Simulation summary

DFT (r2SCAN) run on Sc4B3Bi (space group C2/m, monoclinic) finished: unit-cell volume = 1082 Å³, number of formula units Z = 8